| compound | space group | system | theory | result |
|---|---|---|---|---|
| τ-AlMn | P4/mmm | - | PBEsol+DMFT at 600 K with a fixed double counting | magnetic ions' share of the states at the poorer edge of the gap by DMFT, taken as 0 if there is no gap or a wide band sets it 0.00 % |
| Pt₂Fe₅ | R3̄m | j: 0.95, double counting: fixed, bands: r2scan, kelvin: 600 | r2SCAN+DMFT at 600 K with J = 0.95 eV and a fixed double counting | magnetic ions' share of the states at the poorer edge of the gap by DMFT, taken as 0 if there is no gap or a wide band sets it 0.00 % |
| GaFeMn | P6₃/mmc | double counting: fixed, bands: pbesol, kelvin: 600 | PBEsol+DMFT at 600 K with a fixed double counting | magnetic ions' share of the states at the poorer edge of the gap by DMFT, taken as 0 if there is no gap or a wide band sets it 0.00 %; mean lasting moment of the Mn atoms by DMFT 3.29 μB |
| ZnPd₂Ni | P4/mmm | u: 5.0, double counting: fixed, bands: r2scan, kelvin: 600 | r2SCAN+DMFT at 600 K with U = 5 eV and a fixed double counting | magnetic ions' share of the states at the poorer edge of the gap by DMFT, taken as 0 if there is no gap or a wide band sets it 0.00 % |
| V2Mo2C3 | C2/m | - | PBEsol+DMFT at 600 K with a fixed double counting | magnetic ions' share of the states at the poorer edge of the gap by DMFT, taken as 0 if there is no gap or a wide band sets it 0.00 % |
| GaCr₂Hf₃N | Fd3̄m | double counting: fixed, bands: r2scan, kelvin: 600 | r2SCAN+DMFT at 600 K with a fixed double counting | magnetic ions' share of the states at the poorer edge of the gap by DMFT, taken as 0 if there is no gap or a wide band sets it 0.00 % |
| MnMgN₂ | Pnma | - | PBEsol+DMFT at 600 K | magnetic ions' share of the states at the poorer edge of the gap by DMFT, taken as 0 if there is no gap or a wide band sets it 0.00 %; mean lasting moment of the Mn atoms by DMFT 2.79 μB |
| GaCr₂Ti₂C₃ | P6₃/mmc | j: 0.55, double counting: fixed, bands: pbesol, kelvin: 600 | PBEsol+DMFT at 600 K with J = 0.55 eV and a fixed double counting | magnetic ions' share of the states at the poorer edge of the gap by DMFT, taken as 0 if there is no gap or a wide band sets it 0.00 % |
| SnInMn₄MoNb | P4/mmm | double counting: fixed, bands: r2scan, kelvin: 600 | r2SCAN+DMFT at 600 K with a fixed double counting | magnetic ions' share of the states at the poorer edge of the gap by DMFT, taken as 0 if there is no gap or a wide band sets it 0.00 % |
| VSi₃C₄ | P4̄3m | double counting: fixed, bands: r2scan, kelvin: 600 | r2SCAN+DMFT at 600 K with a fixed double counting | magnetic ions' share of the states at the poorer edge of the gap by DMFT, taken as 0 if there is no gap or a wide band sets it 0.00 % |
| Mg4VO5 | C2/m | double counting: following, bands: pbesol, kelvin: 600 | PBEsol+DMFT at 600 K | magnetic ions' share of the states at the poorer edge of the gap by DMFT, taken as 0 if there is no gap or a wide band sets it 79 % |
| Fe₂YGe₂ | I4/mmm | double counting: fixed, bands: pbesol, kelvin: 600 | PBEsol+DMFT at 600 K with a fixed double counting | magnetic ions' share of the states at the poorer edge of the gap by DMFT, taken as 0 if there is no gap or a wide band sets it 0.00 % |
| Ti₃HfK₄Te₈ | R3̄m | double counting: fixed, bands: pbesol, kelvin: 600 | PBEsol+DMFT at 600 K with a fixed double counting | magnetic ions' share of the states at the poorer edge of the gap by DMFT, taken as 0 if there is no gap or a wide band sets it 0.00 % |
| BiRhCo | I4̄m2 | double counting: fixed, bands: r2scan, kelvin: 600 | r2SCAN+DMFT at 600 K with a fixed double counting | magnetic ions' share of the states at the poorer edge of the gap by DMFT, taken as 0 if there is no gap or a wide band sets it 0.00 % |
| ReMnRh6 | P4/mmm | - | r2SCAN+DMFT at 600 K with a fixed double counting | magnetic ions' share of the states at the poorer edge of the gap by DMFT, taken as 0 if there is no gap or a wide band sets it 0.00 %; mean lasting moment of the Mn atoms by DMFT 3.68 μB |
| NiNbC | P4/mmm | double counting: fixed, bands: pbesol, kelvin: 600 | PBEsol+DMFT at 600 K with a fixed double counting | magnetic ions' share of the states at the poorer edge of the gap by DMFT, taken as 0 if there is no gap or a wide band sets it 0.00 % |
| Sn₂Pd₈Mg | Immm | - | PBEsol+DMFT at 600 K with a fixed double counting | magnetic ions' share of the states at the poorer edge of the gap by DMFT, taken as 0 if there is no gap or a wide band sets it 0.00 % |
| BeMn₅B₂ | I4/mcm | double counting: fixed, bands: r2scan, kelvin: 600 | r2SCAN+DMFT at 600 K with a fixed double counting | magnetic ions' share of the states at the poorer edge of the gap by DMFT, taken as 0 if there is no gap or a wide band sets it 0.00 % |
| half-Heusler MgNiSb | F-43m | - | r2SCAN+DMFT at 600 K with a fixed double counting | magnetic ions' share of the states at the poorer edge of the gap by DMFT, taken as 0 if there is no gap or a wide band sets it 0.00 % |
| FeMn₂N₂ | I4/mmm | double counting: fixed, bands: pbesol, kelvin: 600 | PBEsol+DMFT at 600 K with a fixed double counting | magnetic ions' share of the states at the poorer edge of the gap by DMFT, taken as 0 if there is no gap or a wide band sets it 0.00 %; mean lasting moment of the Mn atoms by DMFT 3.46 μB |
| V₃B₄ | Immm | - | r2SCAN+DMFT at 600 K with a fixed double counting | magnetic ions' share of the states at the poorer edge of the gap by DMFT, taken as 0 if there is no gap or a wide band sets it 0.00 % |
| Mn6Si2B | P-62m | - | PBEsol+DMFT at 600 K with a fixed double counting | magnetic ions' share of the states at the poorer edge of the gap by DMFT, taken as 0 if there is no gap or a wide band sets it 0.00 %; mean lasting moment of the Mn atoms by DMFT 2.02 μB |
| cubic perovskite BaNbO3 | Pm-3m | u: 3.6, j: 0.48, double counting: following, bands: pbesol, kelvin: 600 | PBEsol+DMFT at 600 K with U = 3.6 eV and J = 0.48 eV | magnetic ions' share of the states at the poorer edge of the gap by DMFT, taken as 0 if there is no gap or a wide band sets it 0.00 % |
| Ti₈Ni₂CaNaN₁₂ | Pmma | - | PBEsol+DMFT at 600 K with a fixed double counting | magnetic ions' share of the states at the poorer edge of the gap by DMFT, taken as 0 if there is no gap or a wide band sets it 0.00 % |